Simulation summary

Task: estimate the PBEsol+D3(BJ) result for the (11-20) facet of ordered ZnS0.25Se0.75 [P3m1, No. 156] (thickness t = 5.9 Å).
Answer: theoretical smallest direct gap 2.655 eV

Q: What does r²SCAN+D3(BJ)-ATM give for Cl6HfHg [R-3, No. 148] (uniaxial strain ε = +4.5% along [0001])?
A: The lowest optical phonon at the zone centre (negative if imaginary) is 45.58 cm⁻¹, the mean electronic relative permittivity is 4.128, the long-wavelength refractive index (mean over directions) is 2.032 and the birefringence (extraordinary less ordinary index) is 0.083.

Q: What does r2SCAN give for B6Cr2V [P6/mmm, No. 191]?
A: The quadrupole coupling size (Cr) is 0.874 MHz, the highest NQR line (Cr) is 0.437 MHz, the field gradient Vzz (B) is 0.49 ×10²¹ V/m², the field gradient's asymmetry (B) is 0.49, the quadrupole coupling size (B) is 0.477 MHz and the highest NQR line (B) is 0.248 MHz.

Task: estimate the r²SCAN+U result for O6ScSr2W [P-1, No. 2].
Answer: elastic constant (C11) 215 GPa, elastic constant (C12) 124 GPa, elastic constant (C13) 139 GPa, elastic constant (C22) 236 GPa, elastic constant (C23) 132 GPa and elastic constant (C33) 238 GPa